Calculated properties

Within HSE06, on r2SCAN+rVV10's cells, Cs2SiI6 (space group Fm-3m, cubic) is found to have a HSE06 gap's slope with pressure of -230.3 meV per GPa.